DFT results

SrVHO2 (P4/mmm) by r2SCAN -> bulk modulus B_0 139 GPa
LaY3S6 (P2_1/m) by r2SCAN -> electron effective mass m_n* (density of states) 0.83 m0, N_C (300 K) 1.9e+19 cm^-3, energy of the next conduction band above the lowest one 0.58 eV, hole mass 0.71 m0, m*_DOS,h 0.87 m0, valence-band effective DOS at 300 K 2e+19 cm^-3
Y2Pd4ZnGe3 (P-4m2) by r2SCAN -> product of resistivity and electron mean free path along the least favourable axis 26.1 ×10⁻¹⁶ Ω m²
NaTi2(PO4)3 (R-3c) by r2SCAN -> electronic contribution to the dielectric constant 3.52, phonon contribution to the static permittivity 10.1, refractive index 1.88, optical anisotropy Δn 0.015, electronic zero-frequency reflectivity R(0) 0.093, electronic polarisability 24.9 Å³ per formula unit